Computed values

Crystal, Symmetry, Theory, Result
LiMg7, #187, MEAM (force field), unit cell volume 182.2 Å³; number of atoms in the cell 8
InSb2Se4Br, C2/m, HSE06+D3, unit cell volume (Z = 4) 834.2 Å³; volume per atom 26.07 Å³
Cs2SeI6, #225, r²SCAN+D3(BJ)-ATM, unit cell volume (Z = 4) 1538 Å³
FeSbSe, #31, r²SCAN, unit cell volume (6 atoms) 113.1 Å³
Mn2FeCl6, #162, r²SCAN+U, unit cell volume (Z = 1) 214.2 Å³
Na2MgZn2Se4, #12, r²SCAN, unit cell volume (18 atoms) 409.0 Å³; volume per atom 22.72 Å³
Sc2TiO5, Pnma, r²SCAN, unit cell volume 356.2 Å³; number of atoms in the cell 32
CsNa2BN2, #139, r²SCAN, unit cell volume (Z = 2) 199.3 Å³
Y3Fe5O12, #230, PBE+U, unit cell volume 1950 Å³; number of formula units Z 8
Si2CN4, #41, PW91, unit cell volume 379.1 Å³; number of formula units Z 4
ScFeC2, Amm2, SOGGA11, unit cell volume (8 atoms) 86.88 Å³; volume per atom 10.86 Å³
K4CuAgSb2, C2/m, GGA-PBEsol, unit cell volume 517.1 Å³; number of atoms in the cell 16